SnPdCoTi in I-4m2 was studied in r²SCAN+SOC, where its orbital moments (spins along c, Ti) equals -0.006 μB, its orbital moments (spins along c, Co) equals 0.057 μB, its orbital moments (spins along c, Pd) equals 0.009 μB, its orbital moments (spins along a, Ti) equals -0.006 μB, its orbital moments (spins along a, Co) equals 0.054 μB and its orbital moments (spins along a, Pd) equals 0.001 μB.
Within r2SCAN, InZnPdBa in R3m is found to have a daylight through a 10 nm film of 51 %, a width of hyperbolic range of 0.00 eV and a mean interband ε2 from 800 to 2500 nm of 31.
Within HSE06, C incorporated on the Si site in non-crystalline N40O20Si40 (remark: this method missed its lab check in oxides; a learned potential made the glass; only 2 of 6 sites gave a value) is found to have a standard deviation over sites of the vertical level above valence band (charge -2 to -1) of 0.24 eV.
ThRh2Si2 in I4/mmm was studied in r2SCAN, where its electrons per atom (filled shells, Si 3p) equals 2.7 and its band centre from the Fermi level (filled shells, Si 3p) equals -3.90 eV.